Computed values

Within r2SCAN+rVV10, KGeBr3 [P21/m] (remark: has imaginary modes) is found to have a most imaginary phonon frequency of -27 cm-1, a highest phonon frequency of 243 cm-1 and a highest longitudinal phonon frequency at gamma of 243 cm-1.
K₄AgCu₃F₁₂ [Im3̄m] was studied in r2SCAN shifted to the HSE06 gap, where its refractive index at long wavelengths equals 4.06, its electronic permittivity equals 16.5, its onset of direct absorption at 1 per μm equals 0.25 eV, its calculated onset above band gap equals 0.19 eV, its onset of direct absorption at 10 per μm equals 0.40 eV and its efficiency of an ideal solar cell 0.5 μm thick by direct absorption equals 0.1 %.
Within r2SCAN+rVV10, NiVTe₄ [C2/m] is found to have a resistivity times mean free path along worst axis of 54.1 ×10⁻¹⁶ Ω m².
Ga₅AlP₄Sb₂ [Pmm2] was studied in PBEsol (remark: without LO-TO splitting), where its highest zone-center phonon equals 409 cm⁻¹.
Sb₂Al₃As₅ [I4̄m2] (under 3 GPa pressure) was studied in r2SCAN, where its volume equals 25.0 Å³ per atom.
the B1 LiH (100)/cubic InP (110) interface was studied in r2SCAN+rVV10 with HSE06 band edges, where its valence offset (film less substrate) equals -1.49 eV and its conduction offset (film less substrate) equals 1.09 eV.
Within r2SCAN+rVV10, Li2SrThSe4 [P2/m] is found to have a hole mass (at 17° from [101]) of 0.48 m_e, a hole mass (along b) of 2.4 m_e and a hole mass (at 13° from [10−1]) of 3.0 m_e.
indium monoselenide (InSe) [C2/m] was studied in r2SCAN+D3(BJ), where its lattice constant a equals 17.37 Å, its lattice constant b equals 4.014 Å, its lattice constant c equals 10.27 Å, its density equals 5.479 g/cm³, its mean distance to the nearest neighbour equals 2.651 Å and its β of the conventional cell equals 100.1 °. Experiment gives InSe (phase not stated) a density of 5560 kg/m³.
ordered Cs₀.₂₅Na₀.₇₅NO₃ [R32] was studied in r2SCAN, where its electron density of states mass equals 2.9 m_e, its effective density of conduction states at 300 K equals 1.2e+20 per cm³, its distance to the next conduction band equals 0.30 eV, its hole density of states mass equals 33 m_e, its effective density of valence states at 300 K equals 4.8e+21 per cm³ and its distance to the next valence band equals 0.44 eV.
Within r2SCAN, FrClO₄ [P4₂/nmc] is found to have a formation energy of -0.72 eV per atom.
ScFeNi₂C [P4/mmm] was studied in r2SCAN+SOC, where its orbital moments (spins along c, Fe) equals 0.045 μB.
Pt₂CuAl [P4/mmm] was studied in r2SCAN, where its bulk modulus equals 218 GPa.
KTl₂TiCl₆ [P1̄] was studied in r2SCAN+U+rVV10, where its electron mass (at 13° from a) equals 3.1 m_e, its electron mass (at 18° from the normal to the ac plane) equals 5.5 m_e and its electron mass (at 4° from the normal to the ab plane) equals 11 m_e.
A substitutional O impurity at the N site (O(N)) in Sr₅Ti₂N₆ [C2/c] (8f lattice site located at 0.06, 0.48, 0.38) was studied in r2SCAN with HSE06 band edges (remark: further charges may be stable), where its unpaired electrons (charge +1) equals 0.00 and its unpaired electrons (charge 0) equals 1.
A native O interstitial (Oᵢ) in Ca₃SiO [Imma] (growth conditions most conducive to defect formation) was studied in r2SCAN with HSE06 band edges (remark: further charges may be stable), where its formation energy with Fermi level at valence band top (charge 0) equals 1.92 eV.
Within r2SCAN, Sc₃VRu₄ [R3̄m] is found to have an elastic constant (C11) of 278 GPa, an elastic constant (C12) of 120 GPa, an elastic constant (C13) of 135 GPa, an elastic constant (C33) of 263 GPa, an elastic constant (C44) of 97.1 GPa and an elastic constant (C14) of 22.5 GPa.